Simulation summary

r2SCAN gives a (111)-oriented surface of Ta$_3$NbSi$_2$ (Cmmm) a work function of 3.95 eV.
r²SCAN+rVV10 gives Ba10Bi4O3 (I4/mmm) a colour CIELAB (L*) of 63, a colour CIELAB (a*) of -3, a colour CIELAB (b*) of -4 and a colour CIELAB (C*) of 5.
r2SCAN predicts that Sc$_4$MgRu$_3$ (P4/mmm) has a shear modulus of 50.5 GPa, a Young's modulus of 132 GPa, a Poisson ratio of 0.31, a density of 6.02 g/cm³, a hydrostatic bulk modulus of 115 GPa and a universal anisotropy index of 0.19.
r²SCAN+rVV10 gives the (33-1) surface of HgZn2Se3 (Cc) (ending in Se over HgZn2Se2, from the bulk band edges) a surface electron affinity of 4.88 eV.
r²SCAN+rVV10 gives rock-salt lanthanum bismuthide a colour CIELAB (L*) of 68, a colour CIELAB (a*) of -1, a colour CIELAB (b*) of -1 and a colour CIELAB (C*) of 1.
r²SCAN + spin-orbit coupling predicts that tungsten(VI) oxide (P-42$_1$m) has a valence spin splitting of 0.00 meV and a conduction spin splitting of 0.00 meV.
r2SCAN gives Fr$_3$NbF$_7$ (Cm) a sizes of spin moments (with spin-orbit coupling, Nb) of 0.51 μB and a net spin moment (with spin-orbit coupling) of 1.00 μB per formula unit.
r²SCAN+rVV10 gives Rb$_3$Bi$_2$Cl$_9$ (P321) an electron mass (in the ab plane) of 0.77 m_e and an electron mass (along c) of 0.83 m_e.
r2SCAN gives ZrV$_4$Hf (F-43m) a density of 8.054 g/cm³, a mean distance to the nearest neighbour of 2.733 Å, a lattice constant a of 7.309 Å and a mean distance from the Hf site to its 16 nearest neighbours of 3.064 Å.
MACE-MPA-0 (machine-learned potential) gives ZnAl4As4S (R3m) a bulk modulus of 78 GPa.
r2SCAN gives Zr$_2$Ni$_3$Si (P6$_3$/mmc) a mean Bader charge (Zr) of 1.45 e, a mean Bader charge (Ni) of -0.77 e and a mean Bader charge (Si) of -0.58 e.
r²SCAN+rVV10 predicts that Y$_3$Te$_2$S$_2$ (C2/m) has a plasma frequency of 2.90 eV, a rms Fermi velocity of 5.89 ×10⁵ m/s, a resistivity times mean free path of 35.6 ×10⁻¹⁶ Ω m², a lowest plasma frequency of 2.31 eV, a highest plasma frequency of 3.64 eV and a resistivity times mean free path along best axis of 23.1 ×10⁻¹⁶ Ω m².
r²SCAN+rVV10 gives C$_8$H$_6$BrN$_3$O (P-1) a mean Bader basin volume (C) of 9.7 Å³, a mean Bader basin volume (H) of 5.8 Å³, a mean Bader basin volume (O) of 17.0 Å³, a mean Bader basin volume (N) of 14.1 Å³ and a mean Bader basin volume (Br) of 34.8 Å³.
r²SCAN shifted to the HSE06 gap + spin-orbit coupling gives TlUO3F (P21/m) an onset of direct absorption at 1 per μm of 3.34 eV, a calculated onset above band gap of 0.10 eV, an onset of direct absorption at 10 per μm of 3.83 eV, a direct absorption at 589 nm of 0.00 per μm and an efficiency of an ideal solar cell 0.5 μm thick by direct absorption of 2.0 %.
r²SCAN, of the electrons alone, at long wavelengths predicts that kahlenbergite (KAl$_{11}$O$_{17}$) has a birefringence of 0.030 and a refractive index of 1.646. In the lab, it shows a refractive index of 1.668 (beta alumina, at 589 nm, in the basal plane).
r²SCAN shifted to the HSE06 gap predicts that Tl2SrCr2O8 (R-3m) has a refractive index at long wavelengths of 2.21, an electronic permittivity of 4.88, a refractive index at 589 nm of 2.32, a birefringence at long wavelengths of 0.001, a birefringence at 589 nm of 0.012 and a Abbe number of 14.